Crystal & Space group & Theory & Remark & Magnetic moment per formula unit [μB] \\
\hline
Ga2O6TiZn & C2/m & DFT-r2SCAN & - & 0.00 \\
BF6Ni & P-1 & r²SCAN+U & the magnetic order is undecided & 1.00 \\
MnPtS3Se & Cm & rev-vdW-DF2 & another spin order may be lower & 2.78 \\
CoCuIrTi & F-43m & MS-PBEl & another spin order may be lower & 0.86 \\